Calculated properties

CsKRhF6 [P312] / r²SCAN / E_form -2.41 eV/atom
Ca2Sc2Bi2As [I4/mmm] / r²SCAN+rVV10 / interband ε_2 averaged over 800–2500 nm 8.1
LiNpSb2O8 [Cmmm] / r²SCAN / density of states effective mass for electrons 1.5 m_e / electron effective density of states (Nc) at room temperature 4.7e+19 cm⁻³ / gap to the next-higher conduction band in the same spin channel 0.34 eV / E_CBM(opposite spin) − E_CBM 0.37 eV / hole effective mass 4.5 m_e / valence band DOS mass 2.7 m_e
La4Bi4O3S8F [I-42m] / r²SCAN+rVV10 / magnitude of C_Q(Bi) 206 MHz / highest pure quadrupole resonance frequency of bismuth 34.3 MHz / V_zz at the F nucleus 0.32 ×10²¹ V/m² / (V_xx − V_yy)/V_zz at the F site 0.00
SrInUBr6 [P-31c] / r²SCAN+U / V_zz at the Sr nucleus 1.28 ×10²¹ V/m² / (V_xx − V_yy)/V_zz at the Sr site 0.00 / magnitude of C_Q(Sr) 9.44 MHz / highest pure quadrupole resonance frequency of strontium 1.57 MHz / V_zz at the In nucleus 0.56 ×10²¹ V/m² / (V_xx − V_yy)/V_zz at the In site 0.00
ThP2S6 [P42/m] / r²SCAN and r²SCAN+rVV10 / max. polar LO freq. 633 1/cm
K2Sc2USe6 [C2/m] / r²SCAN+rVV10 / V_zz at the K nucleus -1.63 ×10²¹ V/m² / (V_xx − V_yy)/V_zz at the K site 0.06 / magnitude of C_Q(K) 2.38 MHz / highest pure quadrupole resonance frequency of potassium 1.19 MHz / V_zz at the Sc nucleus 0.124 ×10²¹ V/m² / (V_xx − V_yy)/V_zz at the Sc site 0.72
Na4CuO3 [Immm] / HSE / atomic volume 15.9 Å3/atom
NaTi3Bi5 [P6/mmm] / r²SCAN+rVV10 / unscreened free-carrier plasma energy ħω_p 3.74 eV / minimum unscreened plasma energy over polarizations 1.42 eV / lowest plasmon energy ħω_pl 14.68 eV / α_s (opaque sample) 50 % / daylight transmittance of a 10 nm film 32 % / width of the hyperbolic frequency range 0.00 eV
La5GaSe8 [I-4], at 300 K / r²SCAN+rVV10 / third-order anharmonic force in classically sampled thermal configurations as a percent of the harmonic force 16 / percent 4-phonon contribution to τ⁻¹ of heat-carrying phonons 23 / wave-like tunneling share of κ_L in percent 33
BeSn2F6 [C2/c] / HSE / calculated band-gap energy 5.25 eV
FeNi8 [I4/mmm] / r²SCAN (remark: without LO-TO splitting) / highest phonon wavenumber at q = 0 (without LO–TO splitting) 284 1/cm
LiGa(SeO3)2 [I-42d] / r²SCAN / 2p-projected electron count per O site in the occupied bands 4.9 / DOS-weighted average of E − E_VBM over occupied O 2p states -2.42 eV
PbC4O4 (lead squarate) [I41/amd] / r²SCAN with spin–orbit coupling / valence-band spin splitting 0.00 meV / valence-band spin-splitting constant 0.00 eV Å / conduction-electron spin splitting 0.00 meV / spin-splitting strength α in the conduction band 0.00 eV Å
W2IrRh3Al2 [Cmcm] / HSE (remark: doubtful: it includes the strain energy of another functional's geometry) / E_form -0.77 eV/atom
BaMnCoP2, (100) film, about 8 Å thick, with Ti for the outermost Mn / PBEsol+DMFT / maximum long-time d-shell magnetic moment in the paramagnetic phase 1.404 μ_B / instantaneous d-shell moment (maximum over sites) 2.329 μ_B / quasiparticle mass renormalization 1.952